Simulation summary

* trigonal RbScCdF6 (P312, trigonal): LDA average electron effective mass 0.68 m₀
* monoclinic BaTe2 (C2/m, monoclinic): r2SCAN+rVV10 average electron effective mass 0.33 m₀
* SrAl2S4 (I422): r²SCAN average electron effective mass 0.59 m₀
* rhombohedral Ba2SrU3N8 (R3m, rhombohedral): r²SCAN average electron effective mass 22.00 m₀
* monoclinic BaSrSc2F10 (C2, monoclinic): HSE06 (remark: doubtful) average electron effective mass 5.92 m₀
* monoclinic C28H14O6 (P2_1/c, monoclinic), at 2 gigapascals: LDA average electron effective mass 1.98 m₀
* ScTeI (Pmmn), sheet, 2 layers: r2SCAN+D3(BJ) (remark: doubtful) average electron effective mass 1.46 m₀
* AsOF (Cc): r²SCAN average electron effective mass 0.88 m₀